At the r²SCAN+rVV10 level, I4/mcm W5Si3(100) on Ia-3 Sc2O3(100) shows a shortest distance across of 1.91 Å and an interface dipole of 2.46 eV.
At the r²SCAN+rVV10 level, Pm-3m ScPd3(110)/P6_3mc indium nitride (11-20) shows a shortest distance across of 2.07 Å and an interface dipole of -0.738 eV.
According to r²SCAN+rVV10, I41/amd Sn(100) on Cmc21 Si2N2O(100) has a shortest distance across of 2.06 Å.
According to r²SCAN+rVV10, Pbcn divanadium carbide (010)/P6_3mc aluminum nitride (10-10) has a shortest distance across of 1.94 Å and an interface dipole of 0.46 eV.
According to r²SCAN+rVV10, Pm-3m TmIn3(110)/Pnma lanthanum chromite (100) has a shortest distance across of 2.10 Å and an interface dipole of 0.06 eV.
At the r²SCAN+rVV10 level, P6/mmm aluminum diboride (0001)/P3_121 aluminum arsenate (0001) shows a shortest distance across of 1.76 Å and an interface dipole of -0.37 eV.
According to r²SCAN+rVV10, Pnma titanium monosilicide (210)/Pca2_1 hafnium oxide (100) has a shortest distance across of 1.95 Å and an interface dipole of -0.22 eV.
At the r²SCAN+rVV10 level, Pm-3m PrMg(100) on P43212 Cu2S(101) shows a shortest distance across of 2.57 Å and an interface dipole of -2.08 eV.
According to r²SCAN+rVV10, I41md NbAs(001) on P-4m2 InGaAs2(100) [zincblende (110)] has a shortest distance across of 2.64 Å.
At the r²SCAN+rVV10 level, Fm-3m Co2MnSi(111) on Fm-3m HgF2(111) shows a shortest distance across of 1.96 Å and an interface dipole of -2.22 eV.
At the r²SCAN+rVV10 level, P6_3/mmc Ti2InN(0001)/Pmn2_1 copper selenophosphate (110) shows a shortest distance across of 2.40 Å and an interface dipole of -0.04 eV.
According to r²SCAN+rVV10, F-43m ZnS(110) on C2/c ZnSiO3(100) has a shortest distance across of 1.96 Å.